DFT results

Compound  Space group  System  Functional  Result
W12SiB6  Im-3  -  r2SCAN  mean W Bader volume 14.2 Å^3; mean Si Bader volume 13.2 Å^3; mean B Bader volume 8.4 Å^3
Sn₃Cu₇Ni₂  P3m1  pressure: 20 GPa  PBEsol  cell volume per atom 12.1 Å^3/atom